{"formula": "cerium yttrium nitride (Ce2YN3)", "sg": "Immm", "xc": "DFT-r2SCAN", "states at the Fermi level [per eV per atom]": 0.74}
{"formula": "Y2Zn5Ga intermetallic", "sg": "Cmcm", "xc": "DFT-r2SCAN", "states at the Fermi level [per eV per atom]": 0.45}
{"formula": "Mn3Fe intermetallic", "sg": "Pmmm", "xc": "DFT-r2SCAN", "states at the Fermi level [per eV per atom]": 0.66}
{"formula": "barium indium gallium germanide (Ba2InGa4Ge3)", "sg": "P-4m2", "xc": "DFT-r2SCAN", "states at the Fermi level [per eV per atom]": 0.25}